Computed values

MgFe₂Pd₉ in I4/mmm, No. 139, I4/mmm site ordering, fraction of unlike pairs = 56% / N12 (remark: doubtful: it includes the strain energy of another functional's geometry) / relative energy vs. P4/mmm ordering 2.194 meV atom⁻¹